Calculated properties

Formula & Symmetry & Functional & Remark & Result \\
\hline
orthorhombic zirconium monogermanide (ZrGe) & Cmcm, #63 & vdW-DF-cx & - & conventional cell volume (Z = 4) 149.0 Å³ \\
SbO(PO4) & C2/c & r²SCAN & - & unit cell volume (28 atoms) 348.9 Å³; volume per atom 12.46 Å³ \\
hexagonal SrHOI & P6$_3$mc, #186 & PBEsol & - & cell volume V 175.0 Å³; number of formula units Z 2; volume per atom 21.88 Å³ \\
monoclinic MnVCo$_6$In$_4$ & C2/m, #12 & GAM & doubtful & volume of the conventional unit cell 352.0 Å³; number of atoms in the cell 24; volume per atom 14.67 Å³ \\
orthorhombic La$_2$CrN$_3$ & Immm, #71 & r²SCAN & - & unit-cell volume 183.6 Å³; number of formula units Z 2 \\
tetragonal Co$_4$Be$_3$B & P4/mmm, #123 & PBEsol & - & conventional cell volume 65.12 Å³; number of atoms in the cell 8; volume per atom 8.140 Å³ \\
monoclinic HfZrS$_6$ & Pm, #6 & PET-OMat-S+D3(BJ) (machine-learned potential) & - & volume of the unit cell 159.8 Å³; number of atoms in the cell 8; volume per atom 19.98 Å³ \\
tetragonal NaAgTlPO$_4$ & I-4, #82 & PBEsol & - & unit cell volume 230.9 Å³; number of formula units Z 2 \\
orthorhombic MgNiH$_4$ & Cmcm, #63 & r²SCAN & - & volume of the conventional unit cell 174.0 Å³; number of atoms in the cell 24 \\
A15 V$_3$Pb & Pm-3n, #223 & SevenNet-0 (machine-learned potential) & - & volume of the unit cell 127.0 Å³; number of formula units Z 2 \\
tetragonal RbZn$_4$As$_3$ & P4/mmm, #123 & r²SCAN & - & unit cell volume 179.4 Å³; number of formula units Z 1; volume per atom 22.42 Å³ \\
hexagonal GeSiO$_4$ & P6$_3$, #173 & r²SCAN & - & unit cell volume 198.2 Å³; number of atoms in the cell 12 \\